Calculated properties

Within PBEsol, strontium nitride hydride (No. 166) is found to have a cell volume V (hexagonal axes, 12 atoms) of 230.0 Å³.
Within r2SCAN, AlP2O6NH3F (No. 143) is found to have a cell volume V of 140.3 Å³, a number of atoms in the cell of 14 and a volume per atom of 10.02 Å³.